Calculated properties

## (100)-oriented 6H-perovskite Ba₃CaSb₂O₉ surface, terminated by a half-occupied layer of O, with a half-occupied layer of O and O beneath
DFT-r2SCAN results
specific surface energy: 1.05 J m⁻²

## (100)-oriented SbTeSe surface in C2/m, no. 12, thickness t = 6.3 Å
PET-OMAD-S (machine-learned potential) results
specific surface energy: 0.18 J m⁻²